## NaFe5O8 (space group P-3c1)
r2SCAN+U results
shear modulus: 60 GPa
Young's modulus: 153 GPa

## Cs3TaTe4 (space group Pnma, No. 62)
r2SCAN+rVV10 results
bulk modulus: 13 GPa

## orthorhombic Fe3Al2Si4(021) on cubic Ta(100)
r2SCAN+rVV10 results
work of separation: 4.59 J/m²
shortest distance across: 2.40 Å
contact potential: 1.00 eV

## YSb deposited on β-Ga2O3(001)
r2SCAN with HSE06 band edges results
remark: this method failed its lab check
electron barrier: 0.04 eV
hole barrier: 4.15 eV

## WPd3Cu2 (space group P4/mmm, No. 123)
r2SCAN results
nearest neighbours (Pd–Cu): 2.59 Å
nearest neighbours (W–Pd): 2.75 Å

## Ti4TaCo5 (space group P4/mmm, No. 123)
r2SCAN results
states at Fermi level with spin-orbit coupling: 0.60 per eV per atom
cohesive energy with spin-orbit coupling: 5.29 eV/atom

## PdPt2Sn4 (space group R-3m, No. 166)
r2SCAN results
interband ε2 (3 eV): 16
interband ε2 (5 eV): 7.7

## Sc4AsSe3 (space group Cmmm, No. 65)
r2SCAN results
elastic constant (C11): 150 GPa
elastic constant (C12): 29.2 GPa
elastic constant (C13): 79.3 GPa
elastic constant (C22): 196 GPa
elastic constant (C23): 31.3 GPa
elastic constant (C33): 151 GPa